Computed values

- AuZn6Ga12 (space group R-3): r2SCAN meta-GGA energy of formation 0.0 eV per atom
- Al$_2$Ga$_4$PSb$_5$ (space group R3), ε$_{biax}$ = -1.5% in the (10$\bar{1}$0) plane: r2SCAN meta-GGA volume 27 Å³ per atom
- Ga$_3$N$_3$OZn (space group P1), CB electrons: HSE06 + SOC Seebeck coefficient at 900 K (doping 1e+18 per cm³) -440 μV/K, Seebeck coefficient at 900 K (doping 1e+19 per cm³) -247 μV/K, Seebeck coefficient at 900 K (doping 1e+20 per cm³) -92 μV/K
- Au$_2$InSr$_6$ (space group Immm): r2SCAN meta-GGA states at the Fermi level per eV per atom of its element (Sr 4d) 0.67, states at the Fermi level per eV per atom of its element (Au 5d) 0.041, states at the Fermi level per eV per atom of its element (In 5s) 0.026, states at the Fermi level per eV per atom of its element (In 5p) 1.16